Co-Ni-Cu compound CoNi3Cu3 (R3m, no. 160), (11-20) surface, 3.7 Å film by PBEsol+DMFT -> Sommerfeld coefficient γ 170.59 mJ/(mol K²)
Ta-Co-Al compound TaCoAl2 (P4/mmm, no. 123), (110) surface, 8.0 Å film by PBEsol+DMFT -> Sommerfeld coefficient γ 16.320 mJ/(mol K²)
Y-Pd-Zn compound YPd2Zn (Pmma, no. 51) by PBEsol+DMFT -> Sommerfeld coefficient γ 4.792 mJ/(mol K²)
Co-Pt-Ni compound Co4PtNi (P-6m2, no. 187) by PBEsol+DMFT -> Sommerfeld coefficient γ 105.24 mJ/(mol K²)
NbO (P-6m2) by PBEsol+DMFT -> Sommerfeld coefficient γ 2.612 mJ/(mol K²) [experiment: NbO (ordered defect NaCl, Pm-3m): Sommerfeld coefficient = 2.48 mJ/(mol K²)]
Sc2MnCdC (P4/mmm), on the lattice of Sc2MnAuC by PBEsol+DMFT -> Sommerfeld coefficient γ 24.180 mJ/(mol K²)
Ta-V-W-Mo compound TaVWMo (Cmmm, no. 65) by PBEsol+DMFT -> Sommerfeld coefficient γ 7.540 mJ/(mol K²)
La2FeGe4 (lanthanum iron germanide) (Amm2, no. 38), (010) surface, 8.7 Å film by PBEsol+DMFT -> Sommerfeld coefficient γ 23.520 mJ/(mol K²)
FeNiSb (iron nickel antimonide) (P-62m, no. 189) by PBEsol+DMFT (remark: not the ground state) -> Sommerfeld coefficient γ 38.55 mJ/(mol K²)
Mg2Zr2PdPtIn2 (P-4m2, no. 115) by PBEsol+DMFT -> Sommerfeld coefficient γ 6.616 mJ/(mol K²)
ordered MnP0.25As0.75 (Pm, no. 6), +1.2% uniaxial strain along [001] by PBEsol+DMFT -> Sommerfeld coefficient γ 19.796 mJ/(mol K²)
Re-Pd-Cu compound Re2Pd5Cu (I4/mmm, no. 139) by PBEsol+DMFT -> Sommerfeld coefficient γ 31.816 mJ/(mol K²)
ordered Zr0.6Ti0.4O (C2/m, no. 12) by PBEsol+DMFT -> Sommerfeld coefficient γ 1.574 mJ/(mol K²)
Co2ZnGe2 (cobalt zinc germanide) (P-3m1, no. 164) by PBEsol+DMFT -> Sommerfeld coefficient γ 10.250 mJ/(mol K²)
Ca-Ni-Co compound Ca4NiCo3 (Pmm2, no. 25) by PBEsol+DMFT -> Sommerfeld coefficient γ 78.184 mJ/(mol K²)
Co-Ni compound CoNi5 (P-62m, no. 189) by PBEsol+DMFT -> Sommerfeld coefficient γ 142.14 mJ/(mol K²)
PdPt2AgO6 (palladium platinum silver oxide) (Cmmm, no. 65), +1.6% biaxial strain in the (001) plane by PBEsol+DMFT -> Sommerfeld coefficient γ 13.88 mJ/(mol K²)
MoFe3B4 (molybdenum iron boride) (Cc, no. 9) by PBEsol+DMFT -> Sommerfeld coefficient γ 56.008 mJ/(mol K²)
SrLaRu2Ge2 (strontium lanthanum ruthenium germanide) (P4mm, no. 99) by PBEsol+DMFT -> Sommerfeld coefficient γ 12.546 mJ/(mol K²)
Y-Rh-In-Al compound Y3RhIn2Al3 (P-62m, no. 189) by PBEsol+DMFT -> Sommerfeld coefficient γ 9.972 mJ/(mol K²)
CrAg3Te4 (P-43m) by PBEsol+DMFT -> Sommerfeld coefficient γ 62.064 mJ/(mol K²)
TiTa2S2Se4 (P3m1, no. 156) by PBEsol+DMFT -> Sommerfeld coefficient γ 13.149 mJ/(mol K²)
Hf3TiZr4O4 (P3m1) by PBEsol+DMFT -> Sommerfeld coefficient γ 8.32 mJ/(mol K²)
NiWSe4 (P2/c), -1.5% uniaxial strain along [100] by PBEsol+DMFT -> Sommerfeld coefficient γ 12.156 mJ/(mol K²)
Sr2NbO4 (strontium niobium oxide) (I4/mmm, no. 139), at 10 GPa by PBEsol+DMFT -> Sommerfeld coefficient γ 11.473 mJ/(mol K²)
vanadium diphosphide (VP2) (C2/m, no. 12), +1.6% uniaxial strain along [001] by PBEsol+DMFT -> Sommerfeld coefficient γ 1.149 mJ/(mol K²)
Sc-Pt-Rh-In compound Sc2Pt7RhIn6 (Pm, no. 6) by PBEsol+DMFT (remark: doubtful: the cells may differ in a second way, such as a distortion that only some of them made, so their differences needn't come from the stated change) -> Sommerfeld coefficient γ 16.11 mJ/(mol K²)
LaFe2SbAs (Cmcm, no. 63) by PBEsol+DMFT -> Sommerfeld coefficient γ 26.045 mJ/(mol K²)
cobalt(III) selenide (Co2Se3) (P21/m, no. 11), -0.5% uniaxial strain along [001] by PBEsol+DMFT -> Sommerfeld coefficient γ 8.550 mJ/(mol K²)
Ni-Pt-Pd-Cu compound NiPtPdCu (F-43m, no. 216) by PBEsol+DMFT -> Sommerfeld coefficient γ 28.116 mJ/(mol K²)
YLuTi2O6 (yttrium lutetium titanium oxide) (P-3m1, no. 164), on the lattice of YLuAl2O6 by PBEsol+DMFT -> Sommerfeld coefficient γ 32.85 mJ/(mol K²)
ordered Zr0.5Ti1.5Ta (P4/mmm, no. 123) by PBEsol+DMFT -> Sommerfeld coefficient γ 13.059 mJ/(mol K²)